NbTaSi₂C₄ (P3m1, #156); r2SCAN meta-GGA; computed electronic band gap 0.0 eV
Mg8Ni2Rh (C2/m); r2SCAN meta-GGA (remark: metallic, and in good metals electrons carry most of the heat); Pugh ratio (K/G) 2.50; longitudinal sound velocity 5.24 km s⁻¹; transverse elastic wave velocity vt 2.68 km s⁻¹; Debye sound velocity vD 3.00 km s⁻¹; ΘD 347 K; κph,min 0.89 W m⁻¹ K⁻¹
La₃Rh₄P₄ (Immm, #71); r2SCAN meta-GGA; wavelength of the reflectance dip 740 nm; minimum reflectance of the dip 44 %
WNi₆Rh₂ (C2/m, #12); r2SCAN meta-GGA; magnitude of the Ni spin magnetic moment with spin-orbit coupling 0.56 μ_B; magnitude of the Rh spin magnetic moment with spin-orbit coupling 0.21 μ_B; total spin magnetization with SOC 3.29 μB per formula unit